First-principles data

Experimentally, CsBa2I5 (P21/c) has a density of 4.8 g/cm³. CsBa2I5 (space group Immm) was studied in r2SCAN+rVV10, where its energy above hull equals 57 meV/atom, its cohesive energy equals 3.54 eV/atom, its density equals 4.49 g/cm³ and its formation energy with spin-orbit coupling equals -1.967 eV/atom.
InPbTlF6 (space group #74) was studied in r2SCAN meta-GGA, where its energy above hull equals 69 meV/atom, its cohesive energy equals 3.89 eV/atom, its density equals 6.43 g/cm³ and its formation energy with spin-orbit coupling equals -2.426 eV/atom.